crystal	symmetry	case	method	valence band maximum below the vacuum level [eV]
TlGeI3(010)	Pnma	6.5 Å slab	r2SCAN	6.02
tetragonal Rb2KScF6(001)	-	top layer a half layer of Rb, then F, from the bulk band edges	r2SCAN	6.84